When F6RhSb [R-3] is calculated with G0W0+BSE, the energy of the first bright exciton is 3.099 eV.
We ran r2SCAN+rVV10 with dielectric-dependent hybrid r2SCAN band edges on the MgGeAs2(101) [I-42d]/AgInS2(101) [I-42d] heterojunction, coincidence cell 2 (remark: this method missed its lab check) and found that its valence band offset of MgGeAs2 with respect to AgInS2 is 0.74 eV and its conduction band offset of MgGeAs2 with respect to AgInS2 is 0.67 eV.
We ran r2SCAN+rVV10 on C24H30Cl2N6Pd [P-1] and found that its nearest-neighbour bond length d(H–C) is 1.08 Å, its nearest-neighbour bond length d(N–C) is 1.34 Å, its C–C nearest-neighbor distance is 1.35 Å, its nearest-neighbour bond length d(Pd–C) is 2.02 Å and its nearest-neighbour bond length d(Pd–Cl) is 2.33 Å.
When NiPdTi4 [Cmmm] (on the lattice of Ti4PdAu) is calculated with DFT-HSE06, the lowest optical-branch frequency at the BZ center (negative for an imaginary mode) is -101.3 1/cm.